DFT results

Task: estimate the r2SCAN+rVV10 result for tetragonal InGaP2 (112) [zincblende (110)] covered by rhombohedral RbLaSe2 (10-14).
Answer: work of separation 0.43 J/m², shortest distance across 2.56 Å and interface dipole -1.41 eV

Q: What does r2SCAN+rVV10 give for Ca2Pd2Bi3 in C2/m?
A: The interband ε2 (3 eV) is 11 and the interband ε2 (5 eV) is 6.7.